Calculated properties

TiMoC2 (I41/amd); DFT-r2SCAN; volume of the unit cell 162.4 Å³; number of atoms in the cell 16
WRu5Si4 (P4/mmm); DFT-r2SCAN; volume of the unit cell (Z = 1) 127.9 Å³
AuHg2AlS4 (I-42m); DFT-HSE06; unit cell volume 373.5 Å³; number of formula units Z 2; volume per atom 23.34 Å³
BOF (Pmn2_1); DFT-r2SCAN; volume of the conventional unit cell 54.36 Å³; number of formula units Z 2